Cu2O(SO4) (copper(II) oxysulfate) (Pnnm) was studied in r2SCAN shifted to the HSE06 gap, where its static refractive index n(0) equals 1.88, its ion-clamped dielectric constant equals 3.53, its refractive index n (λ = 589 nm) equals 1.98, its Δn (long-wavelength limit) equals 0.297, its birefringence at 589 nm equals 0.412 and its constringence equals 8.5. In the lab, Cu2O(SO4) (dolerophanite) shows a refractive index of 1.82 (at 589 nm, single value listed). Y2O2Se (yttrium oxyselenide) (I4/mmm) was studied in r2SCAN shifted to the HSE06 gap, where its static refractive index n(0) equals 2.32, its ion-clamped dielectric constant equals 5.40, its refractive index n (λ = 589 nm) equals 2.43, its Δn (long-wavelength limit) equals 0.201, its birefringence at 589 nm equals 0.261 and its constringence equals 16. ZnNiGeO4 (Cmcm) was studied in r2SCAN+U shifted to the HSE06 gap, where its static refractive index n(0) equals 1.92, its ion-clamped dielectric constant equals 3.69, its refractive index n (λ = 589 nm) equals 1.96, its Δn (long-wavelength limit) equals 0.057, its birefringence at 589 nm equals 0.055 and its constringence equals 33. Within r2SCAN+rVV10 shifted to the HSE06 gap, EuGeS3 (P-1) is found to have a static refractive index n(0) of 2.47, an ion-clamped dielectric constant of 6.08, a refractive index n (λ = 589 nm) of 2.98, a Δn (long-wavelength limit) of 0.066, a birefringence at 589 nm of 0.299 and a direct absorption edge (α = 1 μm⁻¹) of 1.88 eV.